DFT results

GaTi2 in P63/mmc was studied in MS2, where its volume of the conventional unit cell equals 95.10 Å³ and its number of formula units Z equals 2.
CaMg in Imma was studied in MACE-MPA-0 (machine-learned potential), where its volume of the conventional unit cell equals 509.4 Å³ and its number of atoms in the cell equals 16.
Within DFT (r2SCAN), Co2RhIr5Zr8 in Cm is found to have a unit cell volume of 569.8 Å³ and a number of atoms in the cell of 32.
Zr3Sr2BaO9 in P-3m1 was studied in DFT (PBE), where its unit-cell volume equals 220.8 Å³ and its number of atoms in the cell equals 15.